Simulation summary

Fe2Co3Sn (space group C2/m) / r²SCAN / cell volume: 153.5 Å³ / number of atoms in the cell: 12 / volume per atom: 12.79 Å³
rock salt tin selenide / GGA-PBEsol / volume of the conventional unit cell: 211.0 Å³ / number of atoms in the cell: 8 / volume per atom: 26.37 Å³
C1 Hf2 N1 (space group P4/mmm, No. 123) / SCAN / cell volume (Z = 1): 47.21 Å³
orthorhombic BaI2 (space group Pnma) / r²SCAN / unit cell volume: 517.8 Å³ / number of formula units Z: 4
LuV31C31H (space group Cm, No. 8) / r²SCAN / unit-cell volume (Z = 2): 1157 Å³ / volume per atom: 9.040 Å³
C2 N3 Ti4 V1 (space group R3m, No. 160) / GGA-PBEsol / unit cell volume (hexagonal axes): 280.0 Å³ / number of atoms in the cell: 30
intermetallic Ti5InBi2 (space group I4/mcm, No. 140) / SevenNet-0 (machine-learned potential) / cell volume: 632.6 Å³ / number of formula units Z: 4
beryllium mercury zinc telluride (BeHg2ZnTe4) (space group Pmm2, No. 25) / GGA-PBEsol / unit cell volume (8 atoms): 235.8 Å³
strontium cerium sulfide (SrCe4S8) (space group C2/m, No. 12) / r2SCAN+rVV10 / volume of the conventional unit cell: 800.0 Å³ / number of formula units Z: 2
Ge1 Pt6 Si2 (space group P31m, No. 157) / PET-MAD-S 1.6 (machine-learned potential) / unit-cell volume (Z = 1): 136.6 Å³
scandium indium nitride (ScInN2) (space group P3m1, No. 156) / GGA-PBE / conventional cell volume: 121.1 Å³ / number of formula units Z: 2
Eu1 K3 P2 S8 (space group P2_1, No. 4) / r2SCAN+rVV10 / conventional cell volume: 706.7 Å³ / number of atoms in the cell: 28 / volume per atom: 25.24 Å³
Al2H (space group P42/mnm) / r²SCAN / cell volume V: 70.20 Å³ / number of formula units Z: 2
Bi2FeAlO6 (space group P4/mmm) / GGA-PBEsol / unit-cell volume: 107.4 Å³ / number of formula units Z: 1
Al1 As4 In4 Sb1 (space group Imm2, No. 44) / GAM / volume of the unit cell: 616.4 Å³ / number of atoms in the cell: 20
In2ScAlN4 (space group Cm) / GGA-PBEsol / unit cell volume: 221.3 Å³ / number of formula units Z: 2 / volume per atom: 13.83 Å³